Computed values

Crystal	Space group	Case	Theory	Remark	Formation enthalpy [eV]
Ba3Mo2O9	R-3c	neutral Ba vacancy, Ba-rich	r2SCAN	-	9.07
ordered ZnSe0.875S0.125	#216	neutral missing S atom (v_S), sulfur chemical potential at its upper limit	r2SCAN	-	4.15
Nb-Fe-Co-Al compound Nb3Fe7CoAl	#156	neutral missing Nb atom (v_Nb) (next to 3 Al, 3 Co, 9 Fe and 1 Nb), vs. pure elements, 36 atoms/cell	HSE06	not the ground state; doubtful: it includes the strain energy of another functional's geometry	3.35
Zn4P6N12Se	#217	neutral Se-on-P antisite (Se_P), vs. pure elements, 46 atoms/cell	r2SCAN	-	7.92
SrCuSi3 (strontium copper silicide)	#107	neutral missing Si atom (v_Si) (4-fold site), vs. pure elements, 25 atoms/cell	r2SCAN	-	0.73
BaMgAsH	P4/nmm	neutral H vacancy, 32-atom cell, from the pure elements	PBEsol	-	1.07
ordered Mg0.125Cd0.25Zn0.625O	#6	neutral missing O atom (v_O) (site 2 of 8), vs. pure elements, 32 atoms/cell	HSE06	-	4.15
Y-Rh-Zn compound YRh2Zn3	#191	neutral missing Zn atom (v_Zn), vs. pure elements, 36 atoms/cell	PET-OMAD-S (machine-learned potential)	-	1.89
Cs2PdSeTe	Imm2	neutral Pd-on-Te antisite, 35-atom cell, from the pure elements	PBEsol	-	2.50
Ti4PdS8 (titanium palladium sulfide)	#12	neutral missing S atom (v_S) (site 2 of 3), vs. pure elements, 26 atoms/cell	PET-OMat-S (machine-learned potential)	-	1.94
BaPdGa	P63/mmc	neutral Ba vacancy, 24-atom cell, from the pure elements	r2SCAN-L	doubtful: it includes the strain energy of another functional's geometry	2.61
Ta-Cr-Ga compound Ta3Cr8Ga	#156	neutral missing Cr atom (v_Cr) (site 2 of 4), vs. pure elements, 36 atoms/cell	r2SCAN-L	doubtful: it includes the strain energy of another functional's geometry	2.20
ZrMn2B2 (zirconium manganese boride)	#139	neutral missing Zr atom (v_Zr), vs. pure elements, 25 atoms/cell	HSE06	doubtful: it includes the strain energy of another functional's geometry	5.56
ZnNbF6 (zinc niobium fluoride)	#149	neutral interstitial Ar (Ar_i), vs. pure elements, 24 atoms/cell	PBEsol	-	2.66
Ru-Rh-Zn-Sn compound RuRhZnSn	#216	neutral missing Sn atom (v_Sn), vs. pure elements, 32 atoms/cell	BEEF-vdW	doubtful	3.80
Ta-Ir-Ga compound Ta2IrGa3	#194	neutral missing Ga atom (v_Ga), vs. pure elements, 36 atoms/cell	N12	doubtful: it includes the strain energy of another functional's geometry	1.82